Computed values

When GeSi7 (Amm2, no. 38) is calculated with LDA, the unit-cell volume is 317.0 Å³, the number of formula units Z is 2 and the volume per atom is 19.81 Å³. When Ru3Pt2PdNi6 intermetallic (Pmm2, no. 25) is calculated with SevenNet-l3i5 (machine-learned potential), the unit-cell volume (Z = 1) is 155.2 Å³. We ran MACE-MPA-0 (machine-learned potential) on the copper aluminum oxide CuAlO2 (C2, no. 5) (remark: doubtful) and found that its unit-cell volume is 181.4 Å³ and its number of atoms in the cell is 16. When the cobalt palladium indium antimonide CoPdInSb (Pmn21, no. 31) is calculated with GGA-PBEsol, the unit-cell volume (8 atoms) is 140.9 Å³ and the volume per atom is 17.61 Å³. When HfMoSi2C4 (P3m1) is calculated with r²SCAN+SOC, the unit-cell volume is 98.82 Å³ and the number of atoms in the cell is 8. When Al8Te3Se3S2 (Pm) is calculated with PBE+D3(BJ), the unit-cell volume (16 atoms) is 413.8 Å³. When BaGeO3 (P63/mmc, no. 194) is calculated with r²SCAN+rVV10, the unit-cell volume (10 atoms) is 139.0 Å³. When the manganese vanadium aluminum boride MnVAlB2 (C2/m, no. 12) is calculated with r²SCAN, the unit-cell volume is 189.0 Å³ and the number of formula units Z is 4. We ran SevenNet-0 (machine-learned potential) on LuCuSb2 (P4/nmm) and found that its unit-cell volume is 177.8 Å³ and its number of formula units Z is 2. When the iron aluminum sulfide Fe2AlS2 (I4/mmm, no. 139) is calculated with MS-PBEl, the unit-cell volume is 156.2 Å³ and the number of atoms in the cell is 10. We ran GFN1-xTB (tight binding) on Ti3VC3N (R3m) and found that its unit-cell volume (hexagonal axes, 24 atoms) is 219.0 Å³. When the rubidium potassium chromium oxide Rb2KCrO3 (P21/c, no. 14) is calculated with PBE+U, the unit-cell volume is 578.2 Å³ and the number of formula units Z is 4. We ran rVV10 on AlPS3 (C2/m, no. 12) and found that its unit-cell volume (Z = 4) is 450.5 Å³. When Fe7Pt6 intermetallic (R-3m, no. 166) is calculated with GGA-PBEsol, the unit-cell volume (hexagonal axes) is 508.4 Å³ and the number of atoms in the cell is 39. We ran GGA-PBEsol on AgAsS (Pnma, no. 62) and found that its unit-cell volume (Z = 4) is 271.9 Å³. When Pd5CdAl4 intermetallic (P4/mmm, no. 123) is calculated with r²SCAN, the unit-cell volume is 147.6 Å³ and the number of formula units Z is 1. We ran HSE06 on CsAgLi2Sn2S4 (Cm, no. 8) and found that its unit-cell volume is 610.1 Å³ and its number of formula units Z is 2. When Sb2SiO5 (Cmc21, no. 36) is calculated with MACE-MPA-0 (machine-learned potential), the unit-cell volume (Z = 4) is 454.3 Å³. When the barium cadmium telluride Ba2CdTe3 (Pnma, no. 62) is calculated with r²SCAN+rVV10, the unit-cell volume is 897.1 Å³ and the number of formula units Z is 4. We ran HSE06 on Ti3Sb (Pm-3n) and found that its unit-cell volume is 139.3 Å³, its number of atoms in the cell is 8 and its volume per atom is 17.42 Å³. We ran HSE06 on the lutetium gallium oxide LuGaO3 (Pm-3m, no. 221) and found that its unit-cell volume is 53.94 Å³ and its number of formula units Z is 1. When the tantalum rhenium boride Ta3ReB4 (Immm, no. 71) is calculated with GGA-PBE, the unit-cell volume is 189.0 Å³ and the number of atoms in the cell is 16. When K4ZnCdPbSn (Cm, no. 8) is calculated with r²SCAN, the unit-cell volume is 592.0 Å³ and the number of formula units Z is 2. We ran rVV10 on HfSbSe4 (C2/m, no. 12) and found that its unit-cell volume (Z = 2) is 322.0 Å³.